Calculations on FeZrO3F2 (space group C2/c, no. 15) (double counting: following, kelvin: 600) with PBEsol+DMFT at 600 K yield a magnetic ions' share of the states at the poorer edge of that gap of 43 %.
Calculations on NaNiMnO4 (space group P21/m, no. 11) (double counting: following, kelvin: 600) with PBEsol+DMFT at 600 K yield a magnetic ions' share of the states at the poorer edge of that gap of 0.0 %.
With PBEsol+DMFT at 600 K, we obtain for eskolaite (chromia) (double counting: following, kelvin: 600) a magnetic ions' share of the states at the poorer edge of that gap of 82 %.
Calculations on LiVO2 (space group I41/amd, no. 141) (double counting: following, kelvin: 600) with PBEsol+DMFT at 600 K yield a magnetic ions' share of the states at the poorer edge of that gap of 0.0 %.
With PBEsol+DMFT at 600 K, we obtain for Li2FeO3 (space group P-1) a magnetic ions' share of the states at the poorer edge of that gap of 46 %.
Calculations on CsCoO2 (space group Cmce) with PBEsol+DMFT at 600 K yield a magnetic ions' share of the states at the poorer edge of that gap of 83 %.
With PBEsol+DMFT at 600 K, we obtain for MnTi3O6 (space group P1, no. 1) (double counting: following, kelvin: 600) a magnetic ions' share of the states at the poorer edge of that gap of 75 %.